Simulation summary

formula  symmetry  theory  result
VO(H₂PO₄)₂  #130  r2SCAN+U  EFG Vzz (V) 5.14 ×10²¹ V/m²; V quadrupolar asymmetry parameter ηQ 0.00; magnitude of CQ(V) 6.46 MHz; highest V NQR frequency 1.38 MHz; EFG Vzz (H) 3.69 ×10²¹ V/m²; H quadrupolar asymmetry parameter ηQ 0.08
CaBi2F12  P-1  r2SCAN+rVV10  EFG Vzz (Ca) 1.35 ×10²¹ V/m²; Ca quadrupolar asymmetry parameter ηQ 0.66; magnitude of CQ(Ca) 1.34 MHz; highest Ca NQR frequency 0.273 MHz; EFG Vzz (Bi) 11.1 ×10²¹ V/m²; Bi quadrupolar asymmetry parameter ηQ 0.20
Cu₂Ge  #139  r2SCAN  EFG Vzz (Cu) -2.16 ×10²¹ V/m²; Cu quadrupolar asymmetry parameter ηQ 0.00; magnitude of CQ(Cu) 11.5 MHz; highest Cu NQR frequency 5.74 MHz; EFG Vzz (Ge) -9.88 ×10²¹ V/m²; Ge quadrupolar asymmetry parameter ηQ 0.00
AuGe₂Te₂  #15  r2SCAN+rVV10  EFG Vzz (Ge) -6.33 ×10²¹ V/m²; Ge quadrupolar asymmetry parameter ηQ 0.53; magnitude of CQ(Ge) 30.0 MHz; highest Ge NQR frequency 4.88 MHz; EFG Vzz (Te) -34.6 ×10²¹ V/m²; Te quadrupolar asymmetry parameter ηQ 0.21
MgZr3Tc2  P4/mmm  r2SCAN  EFG Vzz (Mg) 0.08 ×10²¹ V/m²; Mg quadrupolar asymmetry parameter ηQ 0.00; magnitude of CQ(Mg) 0.386 MHz; highest Mg NQR frequency 0.116 MHz; EFG Vzz (Tc) 2.49 ×10²¹ V/m²; Tc quadrupolar asymmetry parameter ηQ 0.00
RbZrP₂Se₇  #5  r2SCAN+rVV10  EFG Vzz (Rb) 1.95 ×10²¹ V/m²; Rb quadrupolar asymmetry parameter ηQ 0.95; magnitude of CQ(Rb) 6.29 MHz; highest Rb NQR frequency 3.58 MHz; EFG Vzz (Zr) -7.49 ×10²¹ V/m²; Zr quadrupolar asymmetry parameter ηQ 0.17
CoGeON  P4/mmm  r2SCAN  EFG Vzz (Co) -14.6 ×10²¹ V/m²; Co quadrupolar asymmetry parameter ηQ 0.01; magnitude of CQ(Co) 148 MHz; highest Co NQR frequency 31.7 MHz; EFG Vzz (Ge) 9.62 ×10²¹ V/m²; Ge quadrupolar asymmetry parameter ηQ 0.08
Ca₂Cu₄InGa₃  #115  r2SCAN  EFG Vzz (Ca) 0.68 ×10²¹ V/m²; Ca quadrupolar asymmetry parameter ηQ 0.18; magnitude of CQ(Ca) 0.669 MHz; highest Ca NQR frequency 0.143 MHz; EFG Vzz (In) -7.05 ×10²¹ V/m²; In quadrupolar asymmetry parameter ηQ 0.00
Zr₄Rh₃Ir  #139  r2SCAN  EFG Vzz (Zr) 0.76 ×10²¹ V/m²; Zr quadrupolar asymmetry parameter ηQ 0.13; magnitude of CQ(Zr) 3.25 MHz; highest Zr NQR frequency 0.971 MHz
VNi₄Pt₄  #139  r2SCAN  EFG Vzz (V) 1.77 ×10²¹ V/m²; V quadrupolar asymmetry parameter ηQ 0.00; magnitude of CQ(V) 2.22 MHz; highest V NQR frequency 0.476 MHz; EFG Vzz (Ni) -0.65 ×10²¹ V/m²; Ni quadrupolar asymmetry parameter ηQ 0.82
CaMgPb  Pnma  r2SCAN  EFG Vzz (Ca) 0.82 ×10²¹ V/m²; Ca quadrupolar asymmetry parameter ηQ 0.25; magnitude of CQ(Ca) 0.813 MHz; highest Ca NQR frequency 0.173 MHz; EFG Vzz (Mg) 0.42 ×10²¹ V/m²; Mg quadrupolar asymmetry parameter ηQ 0.58
Ba₂SrGeO  #123  r2SCAN+rVV10  EFG Vzz (O) 1.92 ×10²¹ V/m²; O quadrupolar asymmetry parameter ηQ 0.00; magnitude of CQ(O) 1.19 MHz; highest O NQR frequency 0.356 MHz